First-principles data

Compound	Symmetry	Method	Result
K3Mg2PaSe6	C2/m	r²SCAN+rVV10	electrons per atom (filled shells, K 3p) 6.0; band centre from the valence band top (filled shells, K 3p) -13.06 eV; electrons per atom (filled shells, Pa 6d) 2.7; electrons per atom (filled shells, Pa 5f) 1.7; band centre from the valence band top (filled shells, Pa 5f) -0.75 eV; electrons per atom (filled shells, Se 4p) 5.0
usovite-type Ba2CaCuCr2F14	-	r²SCAN+U	electrons per atom (filled shells, Ba 5p) 6.0; band centre from the valence band top (filled shells, Ba 5p) -10.44 eV; electrons per atom (filled shells, Cu 3d) 9.1; band centre from the valence band top (filled shells, Cu 3d) -3.33 eV; electrons per atom (filled shells, Cr 3d) 3.9; band centre from the valence band top (filled shells, Cr 3d) -2.05 eV